Computed values

Calculations on Mg₂NiO₃ (magnesium nickel oxide) (No. 12) with HSE06 yield a theoretical lowest direct bandgap of 5.42 eV.